{"compound": "KCeBr4", "space_group": "C2/m", "method": "r2SCAN+rVV10 shifted to the HSE06 gap", "absorption threshold for vertical transitions at α = 1 μm⁻¹ [eV]": 5.99, "calculated onset–gap separation (E_onset − E_gap) [eV]": 1.74, "absorption threshold for vertical transitions at α = 10 μm⁻¹ [eV]": 7.16, "α_direct at λ = 589 nm [per μm]": 0.00, "ideal solar conversion efficiency of a 0.5 micron thick PV cell without phonon-assisted absorption [%]": 0.0}
{"compound": "barium orthotellurate", "space_group": "P2_1/c", "method": "r2SCAN shifted to the HSE06 gap", "absorption threshold for vertical transitions at α = 1 μm⁻¹ [eV]": 5.69, "calculated onset–gap separation (E_onset − E_gap) [eV]": 0.50, "absorption threshold for vertical transitions at α = 10 μm⁻¹ [eV]": 6.29, "α_direct at λ = 589 nm [per μm]": 0.00, "ideal solar conversion efficiency of a 0.5 micron thick PV cell without phonon-assisted absorption [%]": 0.0}